First-principles data

Compound	Space group	Functional	Result
Y<sub>6</sub>CO<sub>5</sub>	C2/m	r²SCAN	ε<sub>2</sub>^inter(3 eV) 1.5; ε<sub>2</sub>^inter(5 eV) 2.0
Hf2Mn	P-3m1	r²SCAN	ε<sub>2</sub>^inter(0.5 eV) 88; ε<sub>2</sub>^inter(0.75 eV) 78; ε<sub>2</sub>^inter(1 eV) 48; ε<sub>2</sub>^inter(1.25 eV) 34; ε<sub>2</sub>^inter(1.5 eV) 32; ε<sub>2</sub>^inter(2 eV) 20
ZnPt<sub>3</sub>Sr<sub>3</sub>	Cmcm	r²SCAN	ε<sub>2</sub>^inter(0.5 eV) 47; ε<sub>2</sub>^inter(0.75 eV) 38; ε<sub>2</sub>^inter(1 eV) 29; ε<sub>2</sub>^inter(1.25 eV) 18; ε<sub>2</sub>^inter(1.5 eV) 13; ε<sub>2</sub>^inter(2 eV) 10
Bi<sub>5</sub>TiLa<sub>3</sub>	P6<sub>3</sub>/mcm	r2SCAN+rVV10	ε<sub>2</sub>^inter(3 eV) 15; ε<sub>2</sub>^inter(5 eV) 8.9
Ga<sub>2</sub>Ir<sub>4</sub>FeMg	P4/mmm	r²SCAN	ε<sub>2</sub>^inter(3 eV) 19; ε<sub>2</sub>^inter(5 eV) 7.2
Pa<sub>3</sub>SrBa<sub>4</sub>O<sub>12</sub>	Im-3m	r²SCAN	ε<sub>2</sub>^inter(3 eV) 0.06; ε<sub>2</sub>^inter(5 eV) 0.39
L12 Zn<sub>3</sub>Ti	-	r²SCAN	ε<sub>2</sub>^inter(0.5 eV) 53; ε<sub>2</sub>^inter(0.75 eV) 59; ε<sub>2</sub>^inter(1 eV) 37; ε<sub>2</sub>^inter(1.25 eV) 28; ε<sub>2</sub>^inter(1.5 eV) 19; ε<sub>2</sub>^inter(2 eV) 11
Zr<sub>3</sub>GeO	Cmcm	r²SCAN	ε<sub>2</sub>^inter(0.5 eV) 55; ε<sub>2</sub>^inter(0.75 eV) 45; ε<sub>2</sub>^inter(1 eV) 34; ε<sub>2</sub>^inter(1.25 eV) 27; ε<sub>2</sub>^inter(1.5 eV) 23; ε<sub>2</sub>^inter(2 eV) 20
RuFe<sub>4</sub>Mn	F-43m	r²SCAN	ε<sub>2</sub>^inter(3 eV) 22; ε<sub>2</sub>^inter(5 eV) 7.1
ZnY<sub>2</sub>B<sub>2</sub>	Cmmm	r²SCAN	ε<sub>2</sub>^inter(3 eV) 12; ε<sub>2</sub>^inter(5 eV) 6.0
Nb2Co3Ga	P63/mmc	r²SCAN	ε<sub>2</sub>^inter(0.5 eV) 88; ε<sub>2</sub>^inter(0.75 eV) 50; ε<sub>2</sub>^inter(1 eV) 45; ε<sub>2</sub>^inter(1.25 eV) 44; ε<sub>2</sub>^inter(1.5 eV) 36; ε<sub>2</sub>^inter(2 eV) 27
GaRhTi<sub>2</sub>	F-43m	r²SCAN	ε<sub>2</sub>^inter(3 eV) 18; ε<sub>2</sub>^inter(5 eV) 10